CoBaP₂O₇ (P-1)
functional: r2SCAN+U
specific isochoric heat capacity cv at T = 298 K: 0.497 J/(g K)

Ag₂La₂O₂SeS (P4mm)
functional: DFT (r2SCAN)
specific isochoric heat capacity cv at T = 298 K: 0.287 J/(g K)

Zn₂GeSe₄ (I-42m)
functional: DFT (r2SCAN)
specific isochoric heat capacity cv at T = 298 K: 0.318 J/(g K)

SrBa₃O₄ (Cmmm)
functional: DFT (r2SCAN)
specific isochoric heat capacity cv at T = 298 K: 0.330 J/(g K)

SrCaCoP₂O₈ (P-1)
functional: r2SCAN+U
specific isochoric heat capacity cv at T = 298 K: 0.593 J/(g K)

RbLi2Ga2(BO3)3 (P2/c)
functional: DFT (r2SCAN)
specific isochoric heat capacity cv at T = 298 K: 0.648 J/(g K)

MgCa₂SbAs (Cmc2₁)
functional: r2SCAN+rVV10
specific isochoric heat capacity cv at T = 298 K: 0.391 J/(g K)

AgYTe₂ (P3m1)
functional: r2SCAN+rVV10
specific isochoric heat capacity cv at T = 298 K: 0.216 J/(g K)

BaSr2AlO4F (I4/mcm)
functional: DFT (r2SCAN)
specific isochoric heat capacity cv at T = 298 K: 0.437 J/(g K)

MnOF (Imma)
functional: r2SCAN+U
specific isochoric heat capacity cv at T = 298 K: 0.652 J/(g K)

SrLiBO₃ (P2₁/c)
functional: DFT (r2SCAN)
specific isochoric heat capacity cv at T = 298 K: 0.661 J/(g K)

Mg₂SmH₇ (P4₁2₁2)
functional: DFT (r2SCAN)
specific isochoric heat capacity cv at T = 298 K: 0.533 J/(g K)

Co2TeO3 (C2/c)
functional: r2SCAN+U
specific isochoric heat capacity cv at T = 298 K: 0.419 J/(g K)

thulium oxyiodide (P4/nmm)
functional: r2SCAN+rVV10
specific isochoric heat capacity cv at T = 298 K: 0.209 J/(g K)

Na₂HPO₃·5H₂O (Pmn2₁)
functional: r2SCAN+rVV10
specific isochoric heat capacity cv at T = 298 K: 1.30 J/(g K)

K-dawsonite (potassium aluminum carbonate hydroxide)
functional: DFT (r2SCAN)
specific isochoric heat capacity cv at T = 298 K: 0.881 J/(g K)